Crystal & Symmetry & System & Functional & Remark & Result \\
\hline
RaPbSO$_6$ & P312 & - & DFT-r2SCAN & - & ε$_s$ 15.2 \\
Sr$_3$LaO$_4$(101) slab & I4/mmm & - & DFT-r2SCAN & - & surface energy σ 0.72 J/m^2 \\
beta-PbO2 & P42/mnm & electrons & r2SCAN + spin-orbit coupling & The undoped crystal's own electrons and holes change the coefficient by 10 μV/K or more up to 10²⁰ per cm³ at 300 K, up to 10²⁰ at 600 K and up to 10²⁰ at 900 K, and the second set's often at heavier doping and lower temperature too. Those values hang on the overlap, and on giving electrons and holes the same relaxation time. r2SCAN can close a real gap & 600 K Seebeck coefficient when doped to 1e+18 carriers per cubic centimeter -21 μV/K; 600 K Seebeck coefficient when doped to 1e+19 carriers per cubic centimeter -23 μV/K; 600 K Seebeck coefficient when doped to 1e+20 carriers per cubic centimeter -36 μV/K \\
SbPbF$_7$ & P$\bar{1}$ & indium substitutional on lead, 1 in 4 & r2SCAN+rVV10 & - & lattice parameter along the a axis 4.654 angstrom; unit-cell parameter b 7.316 angstrom; lattice constant c 7.555 angstrom; average distance from the dopant atom to the nearest neighboring atom 2.111 angstrom; atomic volume change ΔΩ/Ω$_0$ -0.733 % \\
CeZnPO & R-3m & - & DFT-r2SCAN & - & average volume per atom 17.9 Å³ per atom \\
BaP$_{10}$ & Cmc2$_1$ & selenium substitutional on phosphorus, site 4a at 0 0.19 0.58 & r2SCAN with HSE06 band edges & - & number of unpaired electrons in the +1 charge state 0.00; number of unpaired electrons in the 0 charge state 1; number of unpaired electrons in the -1 charge state 0.00 \\
Ag$_2$CdSiTeSe$_3$ & Cm & nitrogen substitutional on tellurium, in the growth that favours it most & r2SCAN+rVV10 with HSE06 band edges & - & defect formation energy with E$_F$ halfway between the VBM and CBM 2.85 eV \\
chalcopyrite ZnSnSb$_2$ & - & +3.6% biaxial strain in the (001) plane & DFT-r2SCAN & - & lowest zone-center optical phonon frequency (negative if imaginary) 51.27 cm^-1 \\
BaSrH4 & P4/mmm & - & DFT-r2SCAN & - & energy spacing of the two uppermost valence bands 1.24 eV \\
CaPt$_2$Zn & R$\bar{3}$m & - & DFT-r2SCAN & - & enthalpy of formation -0.92 eV per atom \\
Ca$_2$CrO$_4$ & Pna2$_1$ & - & r2SCAN+U & - & enthalpy of formation -2.83 eV per atom \\
P4/mmm FePd(101) on I4/mcm Zr2Ni(110) & - & - & r2SCAN+rVV10 & - & work of interfacial separation 3.97 J/m^2; smallest cross-interface atomic separation 2.80 angstrom; ΔΦ (FePd relative to Zr$_2$Ni) 1.35 eV \\
WTe$_2$ & P$\bar{6}$m2 & at 600 K & r2SCAN+rVV10 & - & phonon frequency below which 50% of the heat is carried 46 cm^-1; phonon frequency below which 90% of the heat is carried 80 cm^-1 \\
MgScRhO$_4$ & Imma & - & DFT-r2SCAN & - & C11 295 GPa; C12 115 GPa; C13 126 GPa; C22 291 GPa; C23 146 GPa; C33 183 GPa \\
Bi6ZnO4(AsO4)4 & P1 & - & DFT-r2SCAN & - & C45 9.7 GPa; C46 0.2 GPa; C56 5.2 GPa \\
Hf$_2$ON$_2$ & P1 & - & DFT-r2SCAN & - & energy above hull (E$_{hull}$) 71 meV atom⁻¹; cohesive energy 7.43 eV per atom; D$_{calc}$ 10.63 g/cm³; SOC-corrected formation energy -2.395 eV per atom \\